formula, symmetry, case, method, result, measured
shcherbinaite (V2O5), -, -, DFT-r2SCAN, net magnetization 0.00 Bohr magnetons per atom, -
hexagonal AcI3, "P6_3/m, hexagonal", temperature: 1200, "PET-MAD, by classical dynamics at 300 K", linear thermal expansion coefficient at 300 K from molecular dynamics with a universal interatomic potential 33.5 ppm/K, -
ZnAl2O4 spinel, "Fd-3m, cubic", -, DFT-PBEsol, cell parameter a 8.098 Å; D_calc 4.586 g/cm3; average nearest-neighbor distance 1.923 Å, "a = 8.086 Å (spinel, X-ray diffraction), density 4.58 g/cm³ (spinel, specific gravity)"
rhombohedral NaLu3ZnO6, "R-3c, rhombohedral", -, r2SCANh, net magnetization 0.00 Bohr magnetons per atom, -